* P-3m1 PtTe2(0001) on Pm-3n Nb3Ge(111): r2SCAN+rVV10 work of separation 2.47 J m⁻², d_min (film–substrate) 2.74 Å, contact potential difference 0.895 eV
* TaTe4(110) [P4/mcc]/Ta3B2(100) [P4/mbm] interface: r2SCAN+rVV10 work of separation 2.56 J m⁻², d_min (film–substrate) 2.39 Å, contact potential difference 0.42 eV
* Pm-3n Mo3Ge(111) on Fm-3m Cu(111), fit 3: r2SCAN+rVV10 work of separation 3.58 J m⁻², d_min (film–substrate) 2.55 Å, contact potential difference -0.766 eV
* NbSi2(10-10) [P6222]/LaLuO3(100) [Pnma] interface: r2SCAN+rVV10 (remark: this method failed a lab check: work of separation) work of separation 1.79 J m⁻²